| formula | symmetry | theory | mean interband ε2 from 800 to 2500 nm |
|---|---|---|---|
| HfZrPd4Zn2 | P4/mmm, no. 123 | DFT-r2SCAN | 34 |